Computed values

WS3 (space group P4/ncc)
functional: DFT-HSE06
remark: doubtful: it relaxed to a cell whose proportions differ from the given one's by over 8%
theoretical bandgap energy: 1.83 eV

CsNb3O8 (space group Cmcm), temperature: 300
functional: DFT-r2SCAN
max. principal κL (300 K, BTE, r2SCAN): 4.67 W/m·K
κL (avg., isotopically pure, 300 K, r2SCAN-BTE): 2.55 W/m·K
fractional four-phonon contribution to the inverse lifetime of heat-carrying phonons at 300 K from Boltzmann transport theory at the r2SCAN level: 11.2 %
Λ50 at 300 K (phonon BTE, r2SCAN): 7.0 nm
lattice contribution to the thermal conductivity along a at 300 K (Boltzmann transport, r2SCAN functional): 4.67 W/m·K
b-axis lattice thermal conductivity at 300 K from the Boltzmann transport equation with r2SCAN: 1.00 W/m·K

Cs2SnI6 (space group Fm-3m)
functional: r2SCAN+rVV10
DOS effective mass md* of the conduction band: 0.21 m_0
effective density of states in the conduction band at 300 K: 2.4e+18 cm^-3
spacing of the two lowest CBs: 4.03 eV
hole effective mass: 1.2 m_0
mdh*: 4.4 m_0
effective density of states in the valence band at 300 K: 2.3e+20 cm^-3

CdHg2Zn2Se5 (space group F222), As incorporated on the Se sublattice (AsSe) (next to 2 Hg and 2 Zn), 1 in 15
functional: PBEsol+D3(BJ)
remark: doubtful: it includes the strain energy of another functional's geometry
ΔE_sub: 1.63 eV

Rb2(PF6)F2 (space group C2/m)
functional: DFT-HSE06
theoretical minimum direct band gap: 4.37 eV

YRuCu (space group Imma), +1% biaxial strain in the (001) plane
functional: DFT-PBEsol
theoretical bandgap energy: 0.00 eV

LiAlSnS4 (space group I-4)
functional: DFT-r2SCAN
formation energy from the elements: -1.04 eV atom⁻¹

SrZn2Sb2 (space group P-3m1)
functional: DFT-r2SCAN
modulus of rigidity (G): 19 GPa
Young's modulus (Y): 51 GPa

ScNi2Al4 (space group Pnma)
functional: DFT-r2SCAN
real part of the dielectric function at 633 nm: 1.1
imaginary permittivity ε″ at 633 nm: 15

Mg3HfPd4 (space group P4/mmm)
functional: DFT-r2SCAN
modulus of rigidity (G): 32.2 GPa
Young's modulus (Y): 87.3 GPa
Poisson's ratio (μ): 0.36
mass density: 8.50 g cm⁻³
bulk modulus B: 101 GPa
universal anisotropy: 2.7

YNi3Ga2 (space group Cmmm)
functional: DFT-r2SCAN
Y 4d partial density of states at the Fermi level per eV per Y atom: 0.66
Ni 3d partial density of states at the Fermi level per eV per Ni atom: 0.77
Ga 4s partial density of states at the Fermi level per eV per Ga atom: 0.037
Ga 4p partial density of states at the Fermi level per eV per Ga atom: 0.47

stannite-type Cu2HgGeS4
functional: r2SCAN with HSE06 band edges
p-type doping limit above the VBM: 0.18 eV
n-type doping limit below the CBM: 0.24 eV

Gd2SiO5 (space group P21/c)
functional: r2SCAN, with HSE06's ε∞
max. Gamma-point phonon frequency (incl. LO/TO splitting): 1053 cm^-1

ZrOSe (space group P213)
functional: DFT-r2SCAN
one-dimensional r.m.s. amplitude of vibration of zirconium atoms at 0 K: 0.034 Å
one-dimensional r.m.s. amplitude of vibration of oxygen atoms at 0 K: 0.055 Å
one-dimensional r.m.s. amplitude of vibration of selenium atoms at 0 K: 0.038 Å

cubic Ba3SnO(110)/fcc Rh(110)
functional: r2SCAN+rVV10
interfacial work of separation: 1.86 J/m2
minimum distance across the interface d_min: 2.72 Å
contact potential difference V_CPD: -2.74 eV

ZnAlAsS (space group R3m)
functional: r2SCAN+rVV10
mass density: 3.93 g cm⁻³
E_compound − E_competing phases: 4 meV per atom
cohesive energy: 3.68 eV atom⁻¹

ScTiCu (space group P4/nmm)
functional: DFT-r2SCAN
⟨V_Bader⟩(Sc): 16.6 Å^3
⟨V_Bader⟩(Cu): 21.5 Å^3

CaHfAsP (space group R3m)
functional: DFT-r2SCAN
⟨V_Bader⟩(Ca): 13.4 Å^3
⟨V_Bader⟩(Hf): 13.8 Å^3
⟨V_Bader⟩(As): 30.8 Å^3
⟨V_Bader⟩(P): 29.2 Å^3

NbCu2 (space group P6/mmm)
functional: DFT-r2SCAN
Drude plasma energy ħΩ_p: 4.90 eV
r.m.s. Fermi speed: 7.02 ×10⁵ m/s
resistivity–mean free path product (ρλ): 16.3 ×10⁻¹⁶ Ω m²
ħω_p,min: 2.58 eV
highest plasma frequency ωp in any direction: 7.66 eV
resistivity–mean free path product along the best axis: 8.21 ×10⁻¹⁶ Ω m²

BaAg2GaTe4 (space group I-42m)
functional: r2SCAN+rVV10
Drude plasma energy ħΩ_p: 1.96 eV
r.m.s. Fermi speed: 3.20 ×10⁵ m/s
resistivity–mean free path product (ρλ): 48.1 ×10⁻¹⁶ Ω m²
ħω_p,min: 1.47 eV
highest plasma frequency ωp in any direction: 2.16 eV
resistivity–mean free path product along the best axis: 40.9 ×10⁻¹⁶ Ω m²

BaMnGe2Cl8 (space group P-1)
functional: r2SCAN+U+rVV10
spontaneous magnetization: 0.18 T

SrTa2O6 (space group P-31m), CB electrons
functional: r2SCAN + SOC
max. power factor/τ (T = 300 K): 12 ×10¹⁰ W/(m K² s)
max. power factor/τ (T = 600 K): 20 ×10¹⁰ W/(m K² s)
max. power factor/τ (T = 900 K): 21 ×10¹⁰ W/(m K² s)

Al2Ga2S5Se (space group C2)
functional: DFT-r2SCAN
volume: 18.2 A^3/atom

Mn5Ru (space group Cmmm)
functional: DFT-r2SCAN
modulus of rigidity (G): 50.3 GPa
Young's modulus (Y): 130 GPa
Poisson's ratio (μ): 0.29
mass density: 7.34 g cm⁻³
bulk modulus B: 105 GPa
universal anisotropy: 7.9